Simulation summary

We ran DFT-r2SCAN on triclinic Sn$_{3}$GeRuP$_{4}$ (space group P1) and found that its cell volume (9 atoms) is 189.5 Å³.

We ran r2SCAN-L on tetragonal BaAuGa$_{3}$ (space group I4mm) and found that its cell volume (10 atoms) is 229.9 Å³.

We ran PET-OMat-S (machine-learned potential) on rhombohedral Ag$_{6}$Au$_{2}$Te$_{3}$Se (space group R3) and found that its cell volume (hexagonal axes) is 911.9 Å³ and its number of formula units Z is 3.

When double perovskite Ba$_{2}$EuNbO$_{6}$ (space group Fm$\bar{3}$m) is calculated with DFT-PBE, the cell volume is 634.0 Å³ and the number of formula units Z is 4.

When hexagonal Na$_{3}$Bi (space group P6$_{3}$/mmc) is calculated with DFT-HSE06, the cell volume is 246.3 Å³, the number of formula units Z is 2 and the volume per atom is 30.79 Å³.

When rhombohedral Au$_{5}$Ag (space group R32) is calculated with r2SCAN+D3(BJ)-ATM+SOC, the cell volume (hexagonal axes) is 309.6 Å³ and the number of formula units Z is 3.

When V2Ag (space group Fmmm) is calculated with DFT-PBEsol, the cell volume is 170.9 Å³, the number of atoms in the cell is 12 and the volume per atom is 14.24 Å³.

When rhombohedral In$_{2}$CS (space group R$\bar{3}$m) is calculated with DFT-PBEsol, the cell volume (hexagonal axes, Z = 3) is 199.4 Å³.

When orthorhombic HfMoC (space group Pnma) is calculated with DFT-PBEsol, the cell volume is 166.3 Å³ and the number of atoms in the cell is 12.

We ran DFT-PBEsol on rhombohedral MgPbSSe (space group R3m) and found that its cell volume (hexagonal axes) is 274.8 Å³ and its number of atoms in the cell is 12.

When gamma-CuI (space group F$\bar{4}$3m) is calculated with DFT-PBEsol, the cell volume (8 atoms) is 209.9 Å³ and the volume per atom is 26.23 Å³.

We ran r2SCAN+rVV10 on monoclinic Pd$_{2}$Au$_{2}$MoTe$_{5}$ (space group C2/m) and found that its cell volume is 914.8 Å³ and its number of formula units Z is 4.

We ran r2SCAN+U+rVV10 on Cu3(OH)2F4 (space group P21/c) and found that its cell volume is 215.8 Å³ and its number of formula units Z is 2.

When hexagonal Y$_{2}$ZrNb$_{2}$B$_{10}$ (space group P6mm) is calculated with DFT-r2SCAN, the cell volume (Z = 1) is 156.0 Å³.

When orthorhombic Ta$_{2}$Nb$_{2}$C$_{2}$TeS (space group Pmm2) is calculated with revPBE, the cell volume is 121.2 Å³ and the number of formula units Z is 1.

When LiMn2 (space group I4/mmm) is calculated with DFT-r2SCAN, the cell volume is 90.72 Å³ and the number of formula units Z is 2.

We ran DFT-r2SCAN on tetragonal Mn$_{2}$Co$_{4}$SnSb (space group P4/mmm) and found that its cell volume (Z = 1) is 105.7 Å³ and its volume per atom is 13.21 Å³.

When trigonal CaZnBiH (space group P3m1) is calculated with DFT-HSE06, the cell volume (4 atoms) is 83.83 Å³.

We ran DFT (LDA) on InSnCrF6 (space group P3) and found that its cell volume (Z = 1) is 130.3 Å³.

We ran DFT-r2SCAN on tetragonal TaV$_{2}$W$_{2}$Si$_{10}$ (space group I4/mmm) and found that its cell volume (30 atoms) is 398.7 Å³ and its volume per atom is 13.29 Å³.

We ran DFT-PBEsol on cubic Ca$_{2}$FeTeO$_{6}$ (space group Fm$\bar{3}$m) and found that its cell volume is 491.6 Å³, its number of atoms in the cell is 40 and its volume per atom is 12.29 Å³.

We ran DFT-HSE06 on cubic NaRbTe (space group F$\bar{4}$3m) and found that its cell volume (Z = 4) is 518.4 Å³ and its volume per atom is 43.20 Å³.

When monoclinic PdCo$_{2}$Pt$_{5}$Ni$_{2}$ (space group P2/m) is calculated with PET-OMat-S (machine-learned potential), the cell volume (Z = 1) is 138.4 Å³.

When orthorhombic AlGa$_{2}$P$_{2}$Sb (space group Imm2) is calculated with vdW-DF3-opt1, the cell volume is 276.6 Å³ and the number of atoms in the cell is 12.